First-principles data

monoclinic Ga$_{2}$RuY$_{8}$ (No. 12) / r²SCAN / d$_{NN}$(Y–Ru): 2.87 angstrom / d$_{NN}$(Y–Ga): 2.94 angstrom
triclinic C$_{5}$H$_{10}$N$_{10}$O$_{2}$ (No. 2) / r2SCAN+rVV10 / d$_{NN}$(H–N): 1.03 angstrom / d$_{NN}$(C–H): 1.09 angstrom / smallest nitrogen–nitrogen separation d$_{min}$: 1.13 angstrom / d$_{NN}$(C–N): 1.17 angstrom / d$_{NN}$(O–N): 1.24 angstrom
orthorhombic B$_{3}$H$_{12}$KSr (No. 33) / r²SCAN / d$_{NN}$(B–H): 1.22 angstrom / d$_{NN}$(Sr–H): 2.45 angstrom / d$_{NN}$(K–H): 2.65 angstrom
orthorhombic Al$_{2}$Cu$_{3}$Pd$_{3}$ (No. 47) / r²SCAN / smallest copper–copper separation d$_{min}$: 2.58 angstrom / d$_{NN}$(Pd–Al): 2.60 angstrom / d$_{NN}$(Pd–Cu): 2.61 angstrom
tetragonal Au$_{2}$BaGa$_{2}$ (No. 129) / r²SCAN / d$_{NN}$(Au–Ga): 2.65 angstrom / d$_{NN}$(Ba–Ga): 3.49 angstrom
orthorhombic Si (No. 63) / r²SCAN / smallest silicon–silicon separation d$_{min}$: 2.32 angstrom
monoclinic I$_{3}$La$_{4}$Si$_{4}$ (No. 12) / r2SCAN+rVV10 / smallest silicon–silicon separation d$_{min}$: 2.38 angstrom / d$_{NN}$(La–Si): 3.00 angstrom / d$_{NN}$(La–I): 3.24 angstrom
orthorhombic AuCl$_{5}$ (No. 63) / r2SCAN+rVV10 / smallest chlorine–chlorine separation d$_{min}$: 2.27 angstrom / d$_{NN}$(Au–Cl): 2.29 angstrom
monoclinic C$_{16}$H$_{13}$N$_{3}$O$_{5}$ (No. 4) / r2SCAN+rVV10 / d$_{NN}$(C–H): 1.07 angstrom / smallest carbon–carbon separation d$_{min}$: 1.20 angstrom / d$_{NN}$(C–O): 1.22 angstrom / d$_{NN}$(O–N): 1.23 angstrom / d$_{NN}$(C–N): 1.33 angstrom
triclinic C$_{2}$H$_{9}$N$_{4}$O$_{4}$PS (No. 2) / r2SCAN+rVV10 / d$_{NN}$(H–N): 1.01 angstrom / d$_{NN}$(H–O): 1.01 angstrom / d$_{NN}$(C–N): 1.31 angstrom / d$_{NN}$(P–O): 1.51 angstrom / d$_{NN}$(C–S): 1.69 angstrom
tetragonal CaMg$_{8}$ (No. 139) / r²SCAN / smallest magnesium–magnesium separation d$_{min}$: 3.09 angstrom / d$_{NN}$(Ca–Mg): 3.31 angstrom
RaCuSi2O6 (I4/mmm) / r²SCAN / d$_{NN}$(Si–O): 1.61 angstrom / d$_{NN}$(Cu–O): 1.93 angstrom / d$_{NN}$(Ra–O): 2.97 angstrom
rhombohedral Cl$_{6}$GeK$_{2}$Sr (No. 146) / r2SCAN+rVV10 / d$_{NN}$(Ge–Cl): 2.65 angstrom / d$_{NN}$(Sr–Cl): 2.85 angstrom / d$_{NN}$(K–Cl): 3.08 angstrom
monoclinic P$_{5}$Y$_{6}$ (No. 12) / r²SCAN / d$_{NN}$(Y–P): 2.76 angstrom
cubic RhSc$_{2}$ (No. 227) / r²SCAN / d$_{NN}$(Sc–Rh): 2.71 angstrom
rhombohedral CdF$_{12}$Rb$_{2}$Zn$_{3}$ (No. 166) / r²SCAN / d$_{NN}$(Zn–F): 1.93 angstrom / d$_{NN}$(Cd–F): 2.21 angstrom / d$_{NN}$(Rb–F): 2.99 angstrom
BaAl2Si2O8 (P-3) / r²SCAN / d$_{NN}$(Si–O): 1.59 angstrom / d$_{NN}$(Al–O): 1.70 angstrom / d$_{NN}$(Ba–O): 2.81 angstrom
orthorhombic AsNSc$_{3}$ (No. 63) / r²SCAN / d$_{NN}$(Sc–N): 2.20 angstrom / d$_{NN}$(Sc–As): 2.76 angstrom
triclinic C$_{9}$H$_{16}$O$_{4}$ (No. 2) / r2SCAN+rVV10 / d$_{NN}$(H–O): 0.98 angstrom / d$_{NN}$(C–H): 1.09 angstrom / d$_{NN}$(C–O): 1.22 angstrom
triclinic C$_{13}$H$_{10}$Cl$_{2}$N$_{2}$PdS (No. 2) / r2SCAN+rVV10 / d$_{NN}$(H–C): 1.08 angstrom / smallest nitrogen–nitrogen separation d$_{min}$: 1.28 angstrom / d$_{NN}$(N–C): 1.37 angstrom / smallest carbon–carbon separation d$_{min}$: 1.38 angstrom / d$_{NN}$(C–Cl): 1.73 angstrom / d$_{NN}$(C–S): 1.78 angstrom
CrSn(SO4)2 (C2/m) / r2SCAN+U / d$_{NN}$(S–O): 1.44 angstrom / d$_{NN}$(Cr–O): 2.09 angstrom / d$_{NN}$(Sn–O): 2.56 angstrom
Ga4Bi3As (R3m) / r2SCAN+rVV10 / d$_{NN}$(Ga–As): 2.45 angstrom / d$_{NN}$(Ga–Bi): 2.69 angstrom
monoclinic Mo$_{2}$Pt$_{3}$Rh$_{4}$ (No. 12) / r²SCAN / d$_{NN}$(Mo–Rh): 2.65 angstrom / d$_{NN}$(Rh–Pt): 2.67 angstrom / d$_{NN}$(Mo–Pt): 2.70 angstrom
LaCoIn2Bi (P4/mmm) / r2SCAN+rVV10 / d$_{NN}$(Co–In): 2.49 angstrom / d$_{NN}$(La–Co): 2.54 angstrom / d$_{NN}$(La–Bi): 3.52 angstrom
CeYTe6 (Amm2) / r2SCAN+rVV10 / smallest tellurium–tellurium separation d$_{min}$: 3.08 angstrom / d$_{NN}$(Y–Te): 3.21 angstrom / d$_{NN}$(Ce–Te): 3.22 angstrom
LaCeH2Te2 (#187) / r²SCAN / d$_{NN}$(Ce–H): 2.44 angstrom / d$_{NN}$(La–H): 2.44 angstrom / d$_{NN}$(Ce–Te): 3.27 angstrom
orthorhombic AlGe$_{3}$V$_{12}$ (No. 47) / r²SCAN / smallest vanadium–vanadium separation d$_{min}$: 2.36 angstrom / d$_{NN}$(V–Ge): 2.65 angstrom / d$_{NN}$(V–Al): 2.66 angstrom
delta-O$_{3}$U / r²SCAN / d$_{NN}$(U–O): 2.07 angstrom
tetragonal MoV$_{2}$Zn (No. 123) / r²SCAN / d$_{NN}$(V–Mo): 2.61 angstrom / d$_{NN}$(V–Zn): 2.67 angstrom
TlBi2CrO6 (R3) / r2SCAN+U / d$_{NN}$(Cr–O): 2.01 angstrom / d$_{NN}$(Tl–O): 2.18 angstrom / d$_{NN}$(Bi–O): 2.29 angstrom
monoclinic Ba$_{2}$O$_{13}$Ti$_{6}$ (No. 12) / r2SCAN+U / d$_{NN}$(Ti–O): 1.79 angstrom / d$_{NN}$(Ba–O): 2.73 angstrom
tetragonal NbTi$_{8}$ (No. 139) / r²SCAN / smallest titanium–titanium separation d$_{min}$: 2.87 angstrom / d$_{NN}$(Ti–Nb): 2.92 angstrom